Zn2MgBa8 [C2/m, #12]
functional: r²SCAN
states at the Fermi level per eV per atom of its element (Ba 5d): 0.92
states at the Fermi level per eV per atom of its element (Zn 3d): 0.004

Zr2Hf2C [P4/mmm, #123]
functional: BEEF-vdW
remark: doubtful
density of states within about 0.2 eV of the Fermi level: 1.230 states/eV per atom

TaZr3Si2 [P-3m1, #164]
functional: PET-OMat-S (machine-learned potential)
volume: 18.4 Å³ per atom

Al3AuLa4 [P4/mmm, #123]
functional: r²SCAN
states at the Fermi level: 0.73 per eV per atom

Ni4Sc3Ge2Si2 [Immm, #71]
functional: r²SCAN
elastic constant (C44): 88.4 GPa
elastic constant (C55): 88.6 GPa
elastic constant (C66): 108 GPa

WO3 [P-421m, #113], under biaxial strain of -0.75% in the (001) plane
functional: PBEsol
remark: doubtful: the cell's symmetry or starting geometry may have kept it from a lower structure
lowest optical phonon at the zone centre (negative if imaginary): -185.4 cm⁻¹

NbZrC2 [R-3m, #166]
functional: derived from the RPA on the volume (on r2SCAN's orbitals)
density by the RPA: 7.23 g/cm³

vertical PbFI/MoTe2 heterostructure of monolayers
functional: r2SCAN+rVV10 with HSE06 band edges
remark: this method failed a lab check: barrier for holes
hole barrier from the lower sheet into the upper: 1.928 eV

Co4Hf2P3 [P-62m, #189]
functional: r²SCAN
formation energy: -0.94 eV per atom

BaSrAg2Zn2 [P-3m1]
functional: r²SCAN
shear modulus: 9.2 GPa
Young's modulus: 25.5 GPa
Poisson ratio: 0.39
density: 5.77 g/cm³
hydrostatic bulk modulus: 34.7 GPa
universal anisotropy index: 0.29

InTb3N [Pm-3m, #221]
functional: r²SCAN
electrons per atom (filled shells, Tb 5d): 1.9
band centre from the Fermi level (filled shells, Tb 5d): -2.31 eV
electrons per atom (filled shells, In 5s): 1.1
band centre from the Fermi level (filled shells, In 5s): -5.96 eV
electrons per atom (filled shells, In 5p): 2.5
band centre from the Fermi level (filled shells, In 5p): -1.80 eV

GaLiF4 [Cmmm, #65]
functional: r2SCAN shifted to the HSE06 gap
refractive index at long wavelengths: 1.44
electronic permittivity: 2.07
refractive index at 589 nm: 1.45
birefringence at long wavelengths: 0.030
birefringence at 589 nm: 0.031
Abbe number: 110